[r2SCAN shifted to the HSE06 gap] CaMgSn (P2_1/m): calculated onset energy in excess of the band gap Eg = 0.70 eV, absorption threshold for vertical transitions at α = 10 μm⁻¹ = 1.47 eV, linear absorption coefficient (direct transitions, 589 nm) = 71 per μm, maximum theoretical PV efficiency for a 0.5-micrometer-thick absorber (direct absorption only) = 2.7 %
[r2SCAN shifted to the HSE06 gap] GaIrS (Pmn21): calculated onset energy in excess of the band gap Eg = 0.29 eV, absorption threshold for vertical transitions at α = 10 μm⁻¹ = 1.80 eV, linear absorption coefficient (direct transitions, 589 nm) = 29 per μm, maximum theoretical PV efficiency for a 0.5-micrometer-thick absorber (direct absorption only) = 23.6 %
[r2SCAN shifted to the HSE06 gap] Ba3HoRu2O9 (P6_3/mmc) (remark: 4f levels left out): calculated onset energy in excess of the band gap Eg = 0.10 eV, absorption threshold for vertical transitions at α = 10 μm⁻¹ = 1.89 eV, linear absorption coefficient (direct transitions, 589 nm) = 3.4 per μm, maximum theoretical PV efficiency for a 0.5-micrometer-thick absorber (direct absorption only) = 25.9 %
[r2SCAN shifted to the HSE06 gap] CaNpO2Br (P2_1/m): calculated onset energy in excess of the band gap Eg = 0.74 eV, absorption threshold for vertical transitions at α = 10 μm⁻¹ = 2.51 eV, linear absorption coefficient (direct transitions, 589 nm) = 0.30 per μm, maximum theoretical PV efficiency for a 0.5-micrometer-thick absorber (direct absorption only) = 14.9 %
[r2SCAN shifted to the HSE06 gap] Na2ZnGaF8 (Cmmm): calculated onset energy in excess of the band gap Eg = 0.01 eV, absorption threshold for vertical transitions at α = 10 μm⁻¹ = 1.82 eV, linear absorption coefficient (direct transitions, 589 nm) = 5.0 per μm, maximum theoretical PV efficiency for a 0.5-micrometer-thick absorber (direct absorption only) = 28.2 %
[r2SCAN+rVV10 shifted to the HSE06 gap] Nd2TeS2 (P-3m1) (remark: 4f levels left out): calculated onset energy in excess of the band gap Eg = 0.52 eV, absorption threshold for vertical transitions at α = 10 μm⁻¹ = 3.26 eV, linear absorption coefficient (direct transitions, 589 nm) = 0.00 per μm, maximum theoretical PV efficiency for a 0.5-micrometer-thick absorber (direct absorption only) = 5.0 %
[r2SCAN shifted to the HSE06 gap + spin-orbit coupling] Lu2CI2 (R-3m): calculated onset energy in excess of the band gap Eg = 0.90 eV, absorption threshold for vertical transitions at α = 10 μm⁻¹ = 1.78 eV, linear absorption coefficient (direct transitions, 589 nm) = 18 per μm, maximum theoretical PV efficiency for a 0.5-micrometer-thick absorber (direct absorption only) = 10.2 %
[r2SCAN+rVV10 shifted to the HSE06 gap] ordered PtBr0.5Cl0.5 (R3m): calculated onset energy in excess of the band gap Eg = 0.21 eV, absorption threshold for vertical transitions at α = 10 μm⁻¹ = 2.04 eV, linear absorption coefficient (direct transitions, 589 nm) = 19 per μm, maximum theoretical PV efficiency for a 0.5-micrometer-thick absorber (direct absorption only) = 24.4 %
[r2SCAN+rVV10 shifted to the HSE06 gap] ZrSe2S (P2_1/m): calculated onset energy in excess of the band gap Eg = 0.38 eV, absorption threshold for vertical transitions at α = 10 μm⁻¹ = 2.52 eV, linear absorption coefficient (direct transitions, 589 nm) = 5.0 per μm, maximum theoretical PV efficiency for a 0.5-micrometer-thick absorber (direct absorption only) = 21.2 %
[r2SCAN+rVV10 shifted to the HSE06 gap] Rb6OSe2 (P-3m1): calculated onset energy in excess of the band gap Eg = 0.07 eV, absorption threshold for vertical transitions at α = 10 μm⁻¹ = 3.67 eV, linear absorption coefficient (direct transitions, 589 nm) = 0.00 per μm, maximum theoretical PV efficiency for a 0.5-micrometer-thick absorber (direct absorption only) = 7.3 %
[r2SCAN+rVV10 shifted to the HSE06 gap] AlC3NS2Cl5 (P-1): calculated onset energy in excess of the band gap Eg = 0.00 eV, absorption threshold for vertical transitions at α = 10 μm⁻¹ = 1.48 eV, linear absorption coefficient (direct transitions, 589 nm) = 0.00 per μm, maximum theoretical PV efficiency for a 0.5-micrometer-thick absorber (direct absorption only) = 25.9 %
[r2SCAN shifted to the HSE06 gap] simonite TlHgAs3S6: calculated onset energy in excess of the band gap Eg = 0.19 eV, absorption threshold for vertical transitions at α = 10 μm⁻¹ = 3.18 eV, linear absorption coefficient (direct transitions, 589 nm) = 0.00 per μm, maximum theoretical PV efficiency for a 0.5-micrometer-thick absorber (direct absorption only) = 10.4 %
[r2SCAN+rVV10 shifted to the HSE06 gap] CdTeAt (C2/m): calculated onset energy in excess of the band gap Eg = 0.62 eV, absorption threshold for vertical transitions at α = 10 μm⁻¹ = 2.78 eV, linear absorption coefficient (direct transitions, 589 nm) = 0.72 per μm, maximum theoretical PV efficiency for a 0.5-micrometer-thick absorber (direct absorption only) = 14.4 %
[r2SCAN shifted to the HSE06 gap] Al2Cr4Se9 (P-3c1): calculated onset energy in excess of the band gap Eg = 0.56 eV, absorption threshold for vertical transitions at α = 10 μm⁻¹ = 1.59 eV, linear absorption coefficient (direct transitions, 589 nm) = 25 per μm, maximum theoretical PV efficiency for a 0.5-micrometer-thick absorber (direct absorption only) = 15.1 %
[r2SCAN+rVV10 shifted to the HSE06 gap] LiSbAt4 (C2/m): calculated onset energy in excess of the band gap Eg = 0.29 eV, absorption threshold for vertical transitions at α = 10 μm⁻¹ = 2.07 eV, linear absorption coefficient (direct transitions, 589 nm) = 12 per μm, maximum theoretical PV efficiency for a 0.5-micrometer-thick absorber (direct absorption only) = 23.4 %
[r2SCAN shifted to the HSE06 gap] Ba3ZnSb2O9 (P-3m1): calculated onset energy in excess of the band gap Eg = 0.34 eV, absorption threshold for vertical transitions at α = 10 μm⁻¹ = 4.96 eV, linear absorption coefficient (direct transitions, 589 nm) = 0.66 per μm, maximum theoretical PV efficiency for a 0.5-micrometer-thick absorber (direct absorption only) = 15.5 %
[r2SCAN shifted to the HSE06 gap + spin-orbit coupling] Tl2Bi2SnS6 (P-31m): calculated onset energy in excess of the band gap Eg = 1.10 eV, absorption threshold for vertical transitions at α = 10 μm⁻¹ = 2.06 eV, linear absorption coefficient (direct transitions, 589 nm) = 11 per μm, maximum theoretical PV efficiency for a 0.5-micrometer-thick absorber (direct absorption only) = 4.5 %
[r2SCAN shifted to the HSE06 gap] RuSbO4 (P2_1/c): calculated onset energy in excess of the band gap Eg = 0.09 eV, absorption threshold for vertical transitions at α = 10 μm⁻¹ = 2.22 eV, linear absorption coefficient (direct transitions, 589 nm) = 0.00 per μm, maximum theoretical PV efficiency for a 0.5-micrometer-thick absorber (direct absorption only) = 18.9 %
[r2SCAN shifted to the HSE06 gap + spin-orbit coupling] AlPo (P63/mmc): calculated onset energy in excess of the band gap Eg = 0.52 eV, absorption threshold for vertical transitions at α = 10 μm⁻¹ = 2.30 eV, linear absorption coefficient (direct transitions, 589 nm) = 5.0 per μm, maximum theoretical PV efficiency for a 0.5-micrometer-thick absorber (direct absorption only) = 17.4 %
[r2SCAN+rVV10 shifted to the HSE06 gap] K3NaSn3Se8 (P4/nbm): calculated onset energy in excess of the band gap Eg = 0.10 eV, absorption threshold for vertical transitions at α = 10 μm⁻¹ = 2.98 eV, linear absorption coefficient (direct transitions, 589 nm) = 0.00 per μm, maximum theoretical PV efficiency for a 0.5-micrometer-thick absorber (direct absorption only) = 12.0 %
[r2SCAN+rVV10 shifted to the HSE06 gap] ordered Cd0.5Zn0.5Te (Cm): calculated onset energy in excess of the band gap Eg = 0.09 eV, absorption threshold for vertical transitions at α = 10 μm⁻¹ = 3.14 eV, linear absorption coefficient (direct transitions, 589 nm) = 2.7 per μm, maximum theoretical PV efficiency for a 0.5-micrometer-thick absorber (direct absorption only) = 23.1 %
[r2SCAN shifted to the HSE06 gap + spin-orbit coupling] InAtBr2 (C2/m): calculated onset energy in excess of the band gap Eg = 0.30 eV, absorption threshold for vertical transitions at α = 10 μm⁻¹ = 2.60 eV, linear absorption coefficient (direct transitions, 589 nm) = 1.5 per μm, maximum theoretical PV efficiency for a 0.5-micrometer-thick absorber (direct absorption only) = 17.4 %
[r2SCAN+rVV10 shifted to the HSE06 gap] OsBrCl6 (C2/c): calculated onset energy in excess of the band gap Eg = 0.04 eV, absorption threshold for vertical transitions at α = 10 μm⁻¹ = 2.14 eV, linear absorption coefficient (direct transitions, 589 nm) = 4.9 per μm, maximum theoretical PV efficiency for a 0.5-micrometer-thick absorber (direct absorption only) = 24.2 %
[r2SCAN+rVV10 shifted to the HSE06 gap] Ba3Ta2Se9 (P2_1/c): calculated onset energy in excess of the band gap Eg = 0.09 eV, absorption threshold for vertical transitions at α = 10 μm⁻¹ = 2.31 eV, linear absorption coefficient (direct transitions, 589 nm) = 1.7 per μm, maximum theoretical PV efficiency for a 0.5-micrometer-thick absorber (direct absorption only) = 21.7 %